Simulation summary

| crystal | symmetry | theory | calculated electronic band gap [eV] |
|---|---|---|---|
| monoclinic Na1 S6 Tl3 U2 | C2/m | hybrid DFT (HSE06) | 1.87 |
| cubic Ag1 Au1 Zr6 | Pm-3 | DFT (PBEsol) | 0.00 |
| rhombohedral Ni2 O6 Sb1 Y1 | R3 | hybrid DFT (HSE06) | 4.22 |
| LuO(NO3) | I-4 | r2SCANh | 4.22 |